Computed values

- BeBrF in C2221: r2SCAN+rVV10 enthalpy of formation -2.30 eV atom⁻¹
- monoclinic K3Na2ThP3 in No. 12: r2SCAN+rVV10 enthalpy of formation -0.70 eV atom⁻¹
- W7Ta in P-4m2: DFT-r2SCAN enthalpy of formation 0.07 eV atom⁻¹
- rhombohedral Ca3PbS4 in No. 166: DFT-HSE06 enthalpy of formation -1.87 eV atom⁻¹
- monoclinic HB3O5 in No. 14: DFT-r2SCAN enthalpy of formation -2.29 eV atom⁻¹
- tetragonal Na3ZnAlS4 in No. 110: r2SCANh enthalpy of formation -1.34 eV atom⁻¹
- orthorhombic SrI2 in No. 62: DFT-PBE enthalpy of formation -1.72 eV atom⁻¹ [measured: SrI2 (Pbca): formation enthalpy = -558.1 kJ/mol (298 K)]
- GdGa4 in Imma: DFT-r2SCAN enthalpy of formation -0.43 eV atom⁻¹